{"compound": "rhombohedral NbTi3O6", "space_group": "No. 146", "method": "DFT-r2SCAN", "unit cell volume (hexagonal axes) [Å³]": 321.6, "number of atoms in the cell": 30}
{"compound": "cubic sodium thioantimonate (Na3SbS4)", "space_group": "No. 215", "method": "DFT-PBEsol", "unit cell volume [Å³]": 228.0, "number of formula units Z": 1}
{"compound": "tetragonal Ag2CaS2", "space_group": "No. 139", "method": "SevenNet-0 (machine-learned potential)", "unit cell volume [Å³]": 208.2, "number of formula units Z": 2}
{"compound": "hexagonal SnNb3O6", "space_group": "No. 182", "method": "BEEF-vdW", "unit cell volume (20 atoms) [Å³]": 290.5}
{"compound": "orthorhombic SnCdO2", "space_group": "No. 74", "method": "PBE+D3(BJ)", "unit cell volume (16 atoms) [Å³]": 272.7}
{"compound": "CsRbK2Sr4Bi4", "space_group": "I4mm", "method": "DFT-PBEsol", "unit cell volume [Å³]": 1106, "number of formula units Z": 2}
{"compound": "rock-salt VN", "space_group": "Fm-3m", "method": "DFT-PBE", "unit cell volume (8 atoms) [Å³]": 69.78}
{"compound": "tetragonal Ni3PtGe4", "space_group": "No. 123", "method": "DFT-PBE", "unit cell volume (8 atoms) [Å³]": 113.1}
{"compound": "cubic CdMg3Te4", "space_group": "No. 215", "method": "DFT-PBEsol", "unit cell volume (8 atoms) [Å³]": 268.7}
{"compound": "ScAlB10N12", "space_group": "Imm2", "method": "PBE+D3(BJ)", "unit cell volume [Å³]": 455.2, "number of formula units Z": 2, "volume per atom [Å³]": 9.484}
{"compound": "Sc2Zr2Fe2SiGe3", "space_group": "Cm", "method": "MACE-MPA-0 (machine-learned potential)", "unit cell volume [Å³]": 335.8, "number of formula units Z": 2}
{"compound": "tetragonal MnNaRb2F6", "space_group": "No. 139", "method": "DFT-r2SCAN", "unit cell volume (Z = 2) [Å³]": 300.2, "volume per atom [Å³]": 15.01}